Simulation summary

formula; space group; method; result
Th3P4-type Nd₃Te₄; -; revPBE; "unit-cell volume 889.6 Å³; number of formula units Z 4"
VBe₂O₄H; P3̄m1; r2SCAN+rVV10; unit-cell volume (Z = 1) 60.16 Å³
CdCa₄As; P4/mmm; DFT (LDA); "unit-cell volume 177.9 Å³; number of atoms in the cell 6"
SnCdAg₂Te₄; I4̄; r2SCAN+rVV10; "unit-cell volume (Z = 2) 534.4 Å³; volume per atom 33.40 Å³"